Calculated properties

Within r²SCAN, tetragonal NiCaGeN (#129) is found to have a bare Drude plasma energy of 3.35 eV, a smallest principal Drude plasma energy ħω_p of 2.27 eV, a lowest plasmon energy of 13.23 eV, an interband absorption onset energy of 0.60 eV, a solar-weighted absorptance of an optically thick sample of 61 % and a light transmittance τ_v of a 10 nm layer of 42 %. tetragonal Sn3ZnPd4Ca2 (#115) was studied in r²SCAN, where its bare Drude plasma energy equals 5.20 eV, its smallest principal Drude plasma energy ħω_p equals 4.53 eV, its lowest plasmon energy equals 11.65 eV, its −ε_1/ε_2 at 633 nm equals 1.2, its solar-weighted absorptance of an optically thick sample equals 31 % and its light transmittance τ_v of a 10 nm layer equals 43 %. Within r²SCAN, hexagonal Ti4AuN2S (#187) is found to have a bare Drude plasma energy of 3.78 eV, a smallest principal Drude plasma energy ħω_p of 2.59 eV, a lowest plasmon energy of 15.51 eV, a −ε_1/ε_2 at 633 nm of 0.16, a solar-weighted absorptance of an optically thick sample of 40 % and a light transmittance τ_v of a 10 nm layer of 25 %. Within r²SCAN, hexagonal OsZrAs (#189) is found to have a bare Drude plasma energy of 3.05 eV, a smallest principal Drude plasma energy ħω_p of 2.10 eV, a lowest plasmon energy of 21.89 eV, a solar-weighted absorptance of an optically thick sample of 47 %, a light transmittance τ_v of a 10 nm layer of 20 % and a hyperbolic bandwidth of 0.00 eV. orthorhombic Y4BaS6 (#63) was studied in r²SCAN, where its bare Drude plasma energy equals 2.67 eV, its smallest principal Drude plasma energy ħω_p equals 0.88 eV, its lowest plasmon energy equals 1.66 eV, its energy width of the transparent range above the plasmon equals 1.24 eV, its solar-weighted absorptance of an optically thick sample equals 64 % and its light transmittance τ_v of a 10 nm layer equals 83 %. orthorhombic Ga2Ag10Ba (#69) was studied in r²SCAN, where its bare Drude plasma energy equals 4.88 eV, its smallest principal Drude plasma energy ħω_p equals 4.13 eV, its lowest plasmon energy equals 7.39 eV, its −ε_1/ε_2 at 633 nm equals 1.5, its solar-weighted absorptance of an optically thick sample equals 24 % and its light transmittance τ_v of a 10 nm layer equals 34 %. Within r²SCAN, SnVS2 (R-3m) is found to have a bare Drude plasma energy of 3.73 eV, a lowest plasmon energy of 19.26 eV, a solar-weighted absorptance of an optically thick sample of 46 % and an average interband dielectric loss factor ε″ over the 800–2500 nm band of 25. monoclinic Rh2Y2La3 (#12) was studied in r²SCAN, where its bare Drude plasma energy equals 2.86 eV, its smallest principal Drude plasma energy ħω_p equals 2.32 eV, its lowest plasmon energy equals 11.21 eV, its −ε_1/ε_2 at 633 nm equals 0.17, its solar-weighted absorptance of an optically thick sample equals 41 % and its light transmittance τ_v of a 10 nm layer equals 29 %.